Mg2ZnSn3O6 (Cm) by revTPSS → computed lowest direct band-gap energy E_dir 1.875 eV
SrCd2PbTeSe3 (Pm) by DD-r2SCANH → computed lowest direct band-gap energy E_dir 2.541 eV
scheelite-type BaMoO4 (I41/a) by HSE06 hybrid DFT → computed lowest direct band-gap energy E_dir 5.586 eV; vs experiment: optical gap = 4.47 eV (scheelite, powder, ball-milled 30 min at 850 rpm, crystallite size 27 nm, UV-Vis absorption)
SrTiP2O8 (C2/m) by HSE06 hybrid DFT → computed lowest direct band-gap energy E_dir 4.347 eV
InAl2NP2 (Imm2), at 8 GPa by DFT (PBEsol) → computed lowest direct band-gap energy E_dir 1.086 eV
ordered LaP0.2As0.8(100) slab (Immm), 4.3 Å thick layer by HSE06 hybrid DFT → computed lowest direct band-gap energy E_dir 1.464 eV
Tl6MoO12 (R-3) by r2SCAN meta-GGA → computed lowest direct band-gap energy E_dir 0.668 eV
ordered PbSe0.8Te0.2 (R-3m), (0001) plane strained biaxially by +2%, remaining dimensions unchanged by HSE06 hybrid DFT → computed lowest direct band-gap energy E_dir 0.973 eV, elastic strain energy 7.984 meV per atom, avg. in-plane stress (+ = tension) 2.018 GPa
PbSnS2 (Amm2) by DFT-LDA → computed lowest direct band-gap energy E_dir 0.707 eV
H3SBr (R3m), +3% uniaxial strain along [1-100] by HSE06+D3 → computed lowest direct band-gap energy E_dir 5.664 eV, elastic strain energy 0.824 meV per atom, longitudinal stress in uniaxial tension (+) or compression (−) 0.576 GPa
YSc2Ga3N6 (P-3m1), constrained to the YSc2Al3N6 lattice by HSE06 hybrid DFT → computed lowest direct band-gap energy E_dir 1.713 eV
RbNa2TeH (P4/mmm) by HSE06 hybrid DFT → computed lowest direct band-gap energy E_dir 3.205 eV
NaBrF2 (P63/mmc) by AM05 → computed lowest direct band-gap energy E_dir 1.587 eV
In6GaP3As4 (R3m) by HSE06 hybrid DFT → computed lowest direct band-gap energy E_dir 0.673 eV, hole effective mass (harmonic mean over directions) 0.140 m_e
LaInSe2 (Pmn21) by HSE06 hybrid DFT → computed lowest direct band-gap energy E_dir 1.719 eV
ordered Mg0.75Zn0.25Se0.25Te0.75 (Pm) by HSE06 hybrid DFT → computed lowest direct band-gap energy E_dir 2.359 eV, hole effective mass (harmonic mean over directions) 0.388 m_e